Simulation summary

Within DFT (PBEsol), Sr$_3$Ag$_2$Zn$_2$P$_4$ [#164] is found to have a calculated band gap of 0.00 eV.
Within HSE06 hybrid DFT, the (10$\bar{1}$0) Ca$_3$NiIn$_3$Ge$_2$ surface [#189] (12.6 Å thick film) is found to have a calculated band gap of 0.00 eV.